| crystal | symmetry | functional | result |
|---|---|---|---|
| orthorhombic Sn₂CaO₃ | Pcca, orthorhombic | r²SCAN+rVV10 | unit cell volume 510.7 Å³; number of atoms in the cell 24 |
| monoclinic Pd₈P₂S | C2/m, monoclinic | DFT (r2SCAN) | cell volume V (22 atoms) 324.5 Å³ |
| tetragonal NiPd₄Fe₃ | I4/mmm, tetragonal | DFT (PBEsol) | cell volume V (Z = 2) 209.3 Å³ |
| tetragonal SnAu₄ | I4/m, tetragonal | hybrid DFT (HSE06) | conventional cell volume (10 atoms) 185.9 Å³ |
| RbLiCuBr4 | I-4m2 | DFT (PBEsol) | volume of the conventional unit cell (Z = 2) 477.2 Å³; volume per atom 34.09 Å³ |
| tetragonal Zn₃Pd₂Zr | P4mm, tetragonal | hybrid DFT (HSE06) | cell volume 94.57 Å³; number of formula units Z 1 |
| rhombohedral ordered Ge₀.₉Si₀.₁ | R3m, rhombohedral | DFT (PBEsol) | conventional cell volume (hexagonal axes, 30 atoms) 675.0 Å³ |
| Sr4PbS5 | I4/mmm | r²SCAN+rVV10 | volume of the conventional unit cell (20 atoms) 540.6 Å³ |
| tetragonal NbZr₅Si₄ | P4/m, tetragonal | DFT (PBEsol) | unit-cell volume 177.8 Å³; number of atoms in the cell 10 |
| rhombohedral HfAl₂BaO₆ | R3, rhombohedral | DFT (PBE) | unit-cell volume (hexagonal axes) 346.7 Å³; number of atoms in the cell 30 |
| NbAs | Pmmn | DFT (r2SCAN) | volume of the unit cell (16 atoms) 278.7 Å³ |
| Na3NbO8 | I-42m | vdW-DF3-opt2 | unit-cell volume (24 atoms) 296.0 Å³ |